## AlZnLa [Imma, orthorhombic]
r2SCAN results
Re ε<sub>r</sub> at 633 nm wavelength: -5.3
imaginary permittivity ε″ at 633 nm: 27

## HoAlGe [Cmcm]
r2SCAN results
Re ε<sub>r</sub> at 633 nm wavelength: 3.7
imaginary permittivity ε″ at 633 nm: 24